Calculated properties

With r2SCAN meta-GGA, we obtain for Cs₃Gd(PO₄)₂ (P2₁) a number of 5p electrons per cesium atom in filled states of 5.9, a centre of gravity of the occupied Cs 5p states with respect to the top of the valence band of -6.58 eV, a number of 5d electrons per gadolinium atom in filled states of 1.2, a centre of gravity of the occupied Gd 5d states with respect to the top of the valence band of -3.30 eV, a number of 4f electrons per gadolinium atom in filled states of 7.1 and a centre of gravity of the occupied Gd 4f states with respect to the top of the valence band of -2.24 eV. Calculations on LaSc₂ZrO (P4/mmm) with r2SCAN meta-GGA yield a spin polarization P at the Fermi energy of -35 %. With r2SCAN meta-GGA, we obtain for AgZnGa₄ (P2/c) a mean Bader atomic volume of silver of 19.0 Å3, a mean Bader atomic volume of zinc of 15.4 Å3 and a mean Bader atomic volume of gallium of 17.4 Å3. Calculations on CsGdHgSe3 (Cmcm) with DFT (PBE) yield a ΔE_f of -1.26 eV atom⁻¹. Calculations on KBaPSe₄ (Pnma) with HSE06 hybrid DFT yield a theoretical direct gap E_g^dir of 2.05 eV. With r2SCAN+rVV10, we obtain for non-crystalline Sn₀.₇₁Zn₀.₂₂Ga₀.₀₇O₁.₇₄₅ (remark: a learned potential made the glass) a material density of 6.30 g/cc. With r2SCAN meta-GGA, we obtain for Mg₃Ga₈ (Immm) an unscreened Drude ħω_p of 5.95 eV, a minimum Drude plasma frequency over polarization directions of 3.60 eV, an energy of the lowest plasmon mode of 13.62 eV, a localized surface plasmon resonance quality factor −ε_1/ε_2 at 633 nm of 0.02, a solar energy absorption of an opaque layer of 31 % and a daylight transmittance of a 10 nm film of 11 %. Calculations on Sr₂PtBiN (P4/mmm) with r2SCAN+rVV10 yield an unscreened Drude ħω_p of 4.82 eV, a minimum Drude plasma frequency over polarization directions of 1.36 eV, an energy of the lowest plasmon mode of 7.46 eV, an interband absorption onset energy of 0.51 eV and a solar energy absorption of an opaque layer of 52 %.